Simulation summary

Q: What does r²SCAN with hybrid band edges give for the amorphous Ta0.8Zr0.2O2.4/SiGe3 interface (remark: a learned potential made the glass; this method failed its lab check)?
A: The CBO (Ta0.8Zr0.2O2.4 − SiGe3) is 1.253 eV and the VBO (SiGe3 − Ta0.8Zr0.2O2.4) is 3.492 eV.